Calculated properties

r2SCAN predicts that lithium neptunium titanium sulfide (Li3Np3TiS8) in #166 has an E_hull of 39 meV/atom, a cohesive energy Ec of 4.90 eV/atom, a DOS at EF of 0.10 per eV per atom, a γ_band of 3.5 mJ/(mol K²), a crystallographic density Dx of 5.29 g cm⁻³ and a formation energy per atom including spin-orbit coupling of -1.792 eV/atom. r2SCAN predicts that intermetallic MgPdZn2Ga in #63 has an E_hull of 32 meV/atom, a cohesive energy Ec of 2.68 eV/atom, a DOS at EF of 0.23 per eV per atom, a γ_band of 2.70 mJ/(mol K²) and a crystallographic density Dx of 6.87 g cm⁻³. r²SCAN+rVV10 gives cadmium tin arsenide (Cd2SnAs4) in #62 a Cv(50 K) of 70.7 J/(mol K), a Cv(100 K) of 123.2 J/(mol K), a Cv(200 K) of 158.2 J/(mol K), a Cv(298 K) of 166.6 J/(mol K), a Cv(600 K) of 172.9 J/(mol K) and a Cv(1000 K) of 173.6 J/(mol K). r2SCAN predicts that Sr3Rh7Ga2 in R-3m has an E_hull of 0.0 meV/atom, a cohesive energy Ec of 4.60 eV/atom, a DOS at EF of 0.35 per eV per atom, a γ_band of 10.1 mJ/(mol K²) and a crystallographic density Dx of 8.53 g cm⁻³.